K2PbZrS4 in P2/m
functional: r2SCAN+rVV10
electric field gradient Vzz at Pb: 6.93 ×10²¹ V/m²
ηQ(Pb): 0.45
electric field gradient Vzz at Zr: -8.04 ×10²¹ V/m²
ηQ(Zr): 0.36
Zr quadrupolar coupling magnitude: 34.2 MHz
Zr NQR frequency ν_NQR (highest line): 10.0 MHz

TlCu2MnS4 in I-42m, No. 121
functional: DFT-r2SCAN
magnitude of the Mn spin magnetic moment with spin-orbit coupling: 3.92 μ_B
spin contribution to the total magnetic moment with SOC: 4.00 μB per formula unit

Sr2Cu in C2/m, No. 12
functional: DFT-PBEsol
density of electronic states g(E) within roughly 0.4 eV on either side of the Fermi level: 0.820 states/eV per atom

monoclinic HfO2 in P21/c, In on Hf's site next to Mg on Hf's site
functional: DFT-HSE06
remark: shallow levels aren't counted
most negative stable charge state: -3 e

a-Si0.89Al0.11OxNy (N/(N+O) = 0.26)
functional: DFT-r2SCAN
remark: a learned potential made the glass
per-atom formation energy: -2.343 eV per atom

La4GaCBi in Cmcm, No. 63
functional: DFT-r2SCAN
solar-weighted absorptance of an optically thick sample: 54 %
visible transmittance T_vis at a film thickness of 10 nm: 31 %
bandwidth of hyperbolic dispersion: 0.00 eV
average interband ε₂ between 800 and 2500 nm: 22

CeAgSn in P63mc, No. 186
functional: DFT-r2SCAN
electric field gradient Vzz at Ag: 4.60 ×10²¹ V/m²
ηQ(Ag): 0.00
electric field gradient Vzz at Sn: 4.57 ×10²¹ V/m²
ηQ(Sn): 0.02

Bi7O5F11 in C2, No. 5
functional: r2SCAN shifted to the HSE06 gap
optical absorption edge at 1 μm⁻¹ (direct transitions only): 5.42 eV
calculated absorption onset energy minus bandgap: 0.11 eV
optical absorption edge at 10 μm⁻¹ (direct transitions only): 5.77 eV
optical absorption coefficient for vertical transitions at a wavelength of 589 nm: 0.00 per μm
maximum theoretical PV efficiency for a 0.5-micrometer-thick absorber (direct absorption only): 0.0 %

Sc5MgAu6 in Immm, No. 71
functional: DFT-r2SCAN
electronic density of states at the Fermi level N(EF): 0.54 per eV per atom

NbV2B6 in P6/mmm, No. 191
functional: DFT-r2SCAN
electronic density of states at the Fermi level N(EF): 0.41 per eV per atom

BiScO2(OH)2 in Cm, No. 8
functional: r2SCAN+D4
incompressibility: 82 GPa

Ba6Bi3P in P21/c, No. 14
functional: r2SCAN+SOC
valence-band spin splitting: 0.00 meV
valence-band spin-splitting coefficient α: 0.00 eV Å
conduction-band spin splitting Δc: 0.00 meV
linear spin-splitting coefficient of the conduction band: 0.00 eV Å

Hf3Mn2Pd in P4/mmm, +2% biaxial strain in the (110) plane
functional: DFT-r2SCAN
density of electronic states g(E) within roughly 0.2 eV on either side of the Fermi level: 0.412 states/eV per atom
average in-plane stress (tensile positive): 5.259 GPa

La2RhGe2 in C2/m
functional: DFT-r2SCAN
CIE L*: 74
CIELAB a* (+ red, − green): -2
colour coordinate b*: 0.00
C* value in CIELAB color space: 2

Ag3PSe4 (110) (Pmn21)/MgGeN2 (100) (Pna21) stack
functional: r2SCAN+rVV10 with HSE06 band edges
barrier height for holes going from the film to the substrate: 1.34 eV
barrier height for electrons going from the substrate to the film: -1.50 eV

Ce2O2Te in I4/mmm, No. 139
functional: DFT-r2SCAN
distance between the nearest cerium and oxygen atoms: 2.36 angstrom
distance between the nearest cerium and tellurium atoms: 3.54 angstrom

a-Te81Se14Ge5
functional: r2SCAN+rVV10
remark: a learned potential made the glass
volumetric mass density: 5.54 g/cm³

FeNbTe2 in P3m1, No. 156
functional: r2SCAN+rVV10
incompressibility: 42 GPa

a-Si0.51C0.28N0.15H0.06 (2.191 g/cc)
functional: r2SCAN with HSE06's shift
remark: a learned potential made the glass; this method failed a lab check: refractive index
index of refraction at 633 nm: 2.644

Mg5(BO3)3F in Pnma, N on O's site, site 8d at 0.05 0.55 0.74
functional: r2SCAN with HSE06 band edges
number of unpaired electrons (q = 0): 1
number of unpaired electrons (q = -1): 0.00

ScCu6Si2 in P4/mmm, No. 123
functional: DFT-r2SCAN
electronic density of states at the Fermi level N(EF): 0.33 per eV per atom

NaAg2HfF8 in P2/m, No. 10
functional: r2SCAN+rVV10
energy separation to the next valence band of the same spin: 0.34 eV

NiSi (001) (Pnma) grown on Pb3O4 (100) (Pbam)
functional: r2SCAN+rVV10
shortest nearest-neighbor distance across the interface: 1.61 angstrom
interfacial dipole shift: -0.215 eV

Ca2In3GaTe8 in Pm, No. 6, +2.4% equibiaxial strain in (010)
functional: DFT-PBEsol
frequency of the lowest Γ-point optical mode (negative values denote imaginary frequencies): 23.98 1/cm